| formula | space group | method | result |
|---|---|---|---|
| Mg₂Mn₃Pt₅ | P4/m | r2SCAN | unit cell volume 300.6 Å³; number of formula units Z 2; volume per atom 15.03 Å³ |
| HfTaV₄ | F4̄3m | r2SCAN | volume of the unit cell 373.2 Å³; number of formula units Z 4 |
| Eu₃In₂P₄ | Pnnm | RPBE | volume of the unit cell (18 atoms) 475.6 Å³ |
| Ag₂GeS₃ | Cmc2₁ | PBEsol | volume of the conventional unit cell (Z = 4) 517.8 Å³ |
| InB₃P₄ | I4̄2m | PET-OMAD-S (machine-learned potential) | volume of the unit cell (Z = 2) 228.9 Å³ |
| Ti₄NbN₄ | I4/m | r2SCAN | unit cell volume 191.7 Å³; number of atoms in the cell 18; volume per atom 10.65 Å³ |
| PbCuPF | P4/mmm | PBE+D3(BJ) | conventional cell volume 75.62 Å³; number of formula units Z 1; volume per atom 18.90 Å³ |
| A15 Nb₃Pb | - | PET-OMat (a learned potential that was trained on PBE), at its own relaxed structure and not DFT's | cell volume (Z = 2) 156.1 Å³; volume per atom 19.51 Å³ |